Simulation summary

| formula | symmetry | theory | result |
|---|---|---|---|
| Cs2Zn5Te6 | P-4m2 | r2SCAN+rVV10 | cell volume 408.2 Å³; number of formula units Z 1 |
| YTaO4 (yttrium orthotantalate) | P-4m2, no. 115 | CHGNet 0.3.0 (machine-learned potential) | cell volume 70.15 Å³; number of formula units Z 1 |
| Al2TbSi2 | P-3m1, no. 164 | r2SCAN meta-GGA | cell volume (Z = 1) 100.2 Å³ |
| FeCoBi2O6 | Pmn21, no. 31 | r2SCAN+U | cell volume (20 atoms) 267.0 Å³; volume per atom 13.35 Å³ |
| CuFeO2F | Pnma | r2SCAN meta-GGA | cell volume 213.4 Å³; number of formula units Z 4 |
| SnTlLiSb2 | P-4m2, no. 115 | WC | cell volume (5 atoms) 170.6 Å³ |
| L12 Co3Ta | Pm-3m, no. 221 | DFT (PBEsol) | cell volume (4 atoms) 46.24 Å³; volume per atom 11.56 Å³ |
| Ag3ScCa2 | P4/mmm, no. 123 | DFT (PBEsol) | cell volume (6 atoms) 134.3 Å³ |
| C15H16O3S | Pc, no. 7 | r2SCAN+rVV10 | cell volume (Z = 2) 626.5 Å³ |
| Ag2SrSiSe4 | I-42m, no. 121 | r2SCAN meta-GGA | cell volume 401.8 Å³; number of atoms in the cell 16 |
| Li6AsSb | P-6m2, no. 187 | PET-OMat-S (machine-learned potential) | cell volume 143.7 Å³; number of formula units Z 1 |
| InAg2Ce Heusler compound | - | SevenNet-0 (machine-learned potential) | cell volume 363.6 Å³; number of formula units Z 4; volume per atom 22.72 Å³ |
| BeP2O6 (beryllium polyphosphate) | C2, no. 5 | r2SCAN+rVV10 | cell volume 250.2 Å³; number of atoms in the cell 18 |
| MgZnGa4O8 | F-43m | r2SCAN meta-GGA | cell volume 582.1 Å³; number of formula units Z 4 |
| Ni3BiO6 | C2/m, no. 12 | r2SCAN+rVV10 | cell volume (Z = 2) 233.6 Å³ |
| Mo3Mg2O8 | P63mc, no. 186 | r2SCAN meta-GGA | cell volume (26 atoms) 284.4 Å³; volume per atom 10.94 Å³ |